{"formula": "cuspidine (Ca4F2O7Si2)", "case": "substitutional Dy on the Ca site, reduced coordinates (0.03, 0.08, 0.32), position 4e", "xc": "r2SCAN with HSE06 band edges", "emission FWHM at 300 K for hole capture in charge state 0 [eV]": 0.70}
{"formula": "orthorhombic AsBiS3", "sg": "Pmn2_1", "xc": "r2SCAN+D3(BJ)-ATM", "remark": "doubtful: the cell and its end members may not have kept one structure", "alloy formation enthalpy from the Pnma parent compounds As2S3 and Bi2S3 [meV per atom]": 46.42}
{"formula": "tetragonal MgNiPt2", "sg": "P4/mmm", "case": "FM state", "xc": "r²SCAN", "elastic modulus C13 [GPa]": 151.4, "elastic modulus C33 [GPa]": 223.3, "elastic modulus C44 [GPa]": 107.1, "largest on-site spin moment [μ_B]": 0.882, "Poisson's ratio (Voigt–Reuss–Hill average)": 0.306, "polycrystalline P-wave velocity [km s⁻¹]": 4.565}
{"formula": "monoclinic AsInS", "sg": "P2_1/m", "xc": "r2SCAN+rVV10", "vibrational Helmholtz energy A_vib at 50 K [meV per atom]": 28, "vibrational Helmholtz energy A_vib at 100 K [meV per atom]": 23, "vibrational Helmholtz energy A_vib at 298 K [meV per atom]": -32, "vibrational Helmholtz energy A_vib at 600 K [meV per atom]": -176, "vibrational Helmholtz energy A_vib at 1000 K [meV per atom]": -426}
{"formula": "CaPdF4", "sg": "I4/mcm", "case": "at 600 K", "xc": "r²SCAN", "wavenumber below which vibrational modes carry 50% of the heat current [1/cm]": 63, "wavenumber below which vibrational modes carry 90% of the heat current [1/cm]": 192}
{"formula": "tetragonal Ga5Ni2RuTi2", "sg": "P4/mmm", "xc": "PET-OMat-S (machine-learned potential)", "K0 [GPa]": 135}
{"formula": "triclinic AlGa3La4O12", "sg": "P-1", "xc": "HSE", "ρ_calc [g cm⁻³]": 7.08, "energy above the convex hull of competing phases [meV per atom]": 16}
{"formula": "tetragonal Co5Ir4", "sg": "I4/mmm", "xc": "r²SCAN", "11 component of the elastic stiffness tensor in Voigt notation [GPa]": 480, "12 component of the elastic stiffness tensor in Voigt notation [GPa]": 109, "13 component of the elastic stiffness tensor in Voigt notation [GPa]": 216, "33 component of the elastic stiffness tensor in Voigt notation [GPa]": 361, "44 component of the elastic stiffness tensor in Voigt notation [GPa]": 173, "66 component of the elastic stiffness tensor in Voigt notation [GPa]": 72.9}
{"formula": "monoclinic Au3Bi2Ge2", "sg": "C2/m", "xc": "r2SCAN+rVV10", "shortest Au–Ge distance [angstrom]": 2.61, "shortest Au–Bi distance [angstrom]": 2.84}
{"formula": "orthorhombic Al5Pt3Sr2", "sg": "Ibam", "xc": "r²SCAN", "shortest Pt–Al distance [angstrom]": 2.54, "shortest Sr–Al distance [angstrom]": 3.19}
{"formula": "cubic N2Pt", "sg": "Pa-3", "case": "hole-type charge carriers", "xc": "HSE06 + SOC", "peak τ-scaled power factor σS²/τ at 300 K under the constraint abs(S) ≥ 100 μV K⁻¹ [×10¹⁰ W/(m K² s)]": 22}
{"formula": "orthorhombic In2O5Ra2", "sg": "Ima2", "case": "antisite Ra on the In sublattice, 4b position, fractional coordinates 0.25, 0.56, 0.02, optimal growth conditions for forming the defect", "xc": "r2SCAN with HSE06 band edges", "remark": "further charges may be stable", "E_f(q = 0, EF = E_VBM) [eV]": 1.57, "E_f(q = -1, EF = E_VBM) [eV]": 2.77}
{"formula": "hexagonal CsO12Se2V3", "sg": "P6_3", "xc": "r²SCAN", "average on-site harmonic force constant for cesium [N/m]": 30, "average on-site harmonic force constant for vanadium [N/m]": 593, "average on-site harmonic force constant for selenium [N/m]": 522, "average on-site harmonic force constant for oxygen [N/m]": 250}
{"formula": "rock-salt MgS", "sg": "Fm-3m", "xc": "BLYP", "elastic modulus C33 [GPa]": 119, "elastic modulus C44 [GPa]": 55.3, "elastic modulus C66 [GPa]": 55.3}
{"formula": "MgBiSeS", "sg": "R3m", "xc": "r²SCAN", "formation energy from the elements [eV per atom]": -0.70}
{"formula": "cubic Br6Cs2GePb", "sg": "Fm-3m", "xc": "r2SCAN + SOC", "r2SCAN+SOC band gap [eV]": 0.46}